{"compound": "CaGeTe₂", "space_group": "R3̄m", "method": "DFT-PBEsol", "conventional cell volume (hexagonal axes, 12 atoms) [Å³]": 344.9}
{"compound": "MgSe₃TeZn₃", "space_group": "P3m1", "method": "WC", "conventional cell volume [Å³]": 197.2, "number of formula units Z": 1}
{"compound": "CaRhZn₂", "space_group": "Cmcm", "method": "DFT-HSE06", "conventional cell volume [Å³]": 310.5, "number of formula units Z": 4}
{"compound": "ordered Cs₀.₅Rb₀.₅SnBr₃", "space_group": "R32", "method": "MS0", "conventional cell volume (hexagonal axes, 30 atoms) [Å³]": 1162}
{"compound": "GeHfO₆Sr₂", "space_group": "Fm3̄m", "method": "MACE-MPA-0 (machine-learned potential)", "conventional cell volume [Å³]": 504.4, "number of atoms in the cell": 40}
{"compound": "Ba₂O₆WYb", "space_group": "Fm3̄m", "method": "DFT-r2SCAN", "conventional cell volume [Å³]": 590.0, "number of atoms in the cell": 40}
{"compound": "N₂Sr₂Zn", "space_group": "I4/mmm", "method": "DFT-PBE", "conventional cell volume [Å³]": 194.1, "number of formula units Z": 2}
{"compound": "CuCd2ZnS4", "space_group": "I-42m", "method": "DFT-r2SCAN", "conventional cell volume [Å³]": 348.0, "number of formula units Z": 2}
{"compound": "Au₂RhZn₃", "space_group": "P4/mmm", "method": "PET-OMat-S (machine-learned potential)", "conventional cell volume [Å³]": 92.48, "number of formula units Z": 1}
{"compound": "Pt₄Si₄Ti₂Zr", "space_group": "Imm2", "method": "HISS", "conventional cell volume [Å³]": 337.0, "number of atoms in the cell": 22}
{"compound": "BiCl₆KLi₂", "space_group": "R3̄", "method": "r2SCAN+rVV10", "conventional cell volume (hexagonal axes) [Å³]": 831.6, "number of formula units Z": 3}
{"compound": "AsNi₅Si", "space_group": "P4/mmm", "method": "DFT-HSE06", "conventional cell volume (Z = 1) [Å³]": 80.36}
{"compound": "ScCu2In3", "space_group": "P6/mmm", "method": "r2SCAN+SOC", "conventional cell volume (6 atoms) [Å³]": 118.5, "volume per atom [Å³]": 19.75}
{"compound": "O₃RbTi", "space_group": "P1̄", "method": "DFT-r2SCAN", "conventional cell volume [Å³]": 315.6, "number of atoms in the cell": 20}
{"compound": "Li2Ta2Se3S", "space_group": "P3m1", "method": "DFT (LDA)", "conventional cell volume [Å³]": 131.6, "number of formula units Z": 1, "volume per atom [Å³]": 16.45}
{"compound": "B3AlP3Sb", "space_group": "Cm", "method": "DFT-PBEsol", "conventional cell volume (16 atoms) [Å³]": 241.5}
{"compound": "MgCdCu2", "space_group": "Fm-3m", "method": "SG4", "conventional cell volume [Å³]": 242.5, "number of formula units Z": 4}
{"compound": "AgO₃Ta", "space_group": "R3̄c", "method": "MACE-MPA-0 (machine-learned potential)", "conventional cell volume (hexagonal axes, 30 atoms) [Å³]": 375.2}
{"compound": "Co3ISn2N", "space_group": "R3m", "method": "DFT-PBEsol", "conventional cell volume (hexagonal axes, Z = 3) [Å³]": 325.6, "volume per atom [Å³]": 15.50}
{"compound": "rhombohedral AlBiO₃", "method": "r2SCAN+D4", "conventional cell volume (hexagonal axes, 30 atoms) [Å³]": 327.1}
{"compound": "Mo₂N₃V", "space_group": "P6̄m2", "method": "DFT-PBEsol", "conventional cell volume [Å³]": 112.3, "number of atoms in the cell": 12}
{"compound": "vacancy-ordered double perovskite Cs2TeCl6", "space_group": "Fm-3m", "method": "DFT-PBEsol", "conventional cell volume (36 atoms) [Å³]": 1138, "volume per atom [Å³]": 31.61}
{"compound": "CaO₆Sb₂", "space_group": "C2/m", "method": "optPBE-vdW", "conventional cell volume [Å³]": 261.0, "number of atoms in the cell": 18, "volume per atom [Å³]": 14.50}
{"compound": "HfSe2", "space_group": "P63/mmc", "method": "optPBE-vdW", "conventional cell volume (Z = 2) [Å³]": 158.1}
{"compound": "O₈Ti₃Zr", "space_group": "C222", "method": "GFN1-xTB (tight binding)", "conventional cell volume [Å³]": 259.9, "number of formula units Z": 2}
{"compound": "AlRbS₄Zn₂", "space_group": "I4̄2m", "method": "PET-MAD-S 1.6+D3(BJ) (machine-learned potential)", "conventional cell volume [Å³]": 353.9, "number of formula units Z": 2, "volume per atom [Å³]": 22.12}
{"compound": "ordered PdGe₀.₅Si₀.₅", "space_group": "P2₁", "method": "PET-OMAD-S (machine-learned potential)", "conventional cell volume (8 atoms) [Å³]": 118.0}
{"compound": "F₆KRb₂Rh", "space_group": "Fm3̄m", "method": "DFT-HSE06", "conventional cell volume [Å³]": 723.5, "number of atoms in the cell": 40, "volume per atom [Å³]": 18.09}
{"compound": "AuHfPt₂", "space_group": "I4/mmm", "method": "DFT-HSE06", "conventional cell volume [Å³]": 133.0, "number of formula units Z": 2}
{"compound": "Ca₂GeLuN", "space_group": "P4/mmm", "method": "SevenNet-0 (machine-learned potential)", "conventional cell volume [Å³]": 104.2, "number of atoms in the cell": 5}
{"compound": "ordered Mg₀.₂Hg₀.₂Zn₀.₆S₀.₆Te₀.₄", "space_group": "Cm", "method": "MACE-MPA-0+D3(BJ) (machine-learned potential)", "conventional cell volume (20 atoms) [Å³]": 489.2}
{"compound": "ClH", "space_group": "Pnma", "method": "rev-vdW-DF2", "remark": "doubtful: two programs disagree under rev-vdW-DF2", "conventional cell volume [Å³]": 146.9, "number of formula units Z": 4}